compound	space group	method	remark	largest persistent d-electron local moment in the paramagnet [μB]	largest instantaneous d-shell magnetic moment [μB]
tetragonal Fe5Pt4	#139	PBEsol+DMFT	-	2.324	2.668
L12 FeCu3	-	PBEsol+DMFT	not the ground state	2.518	2.678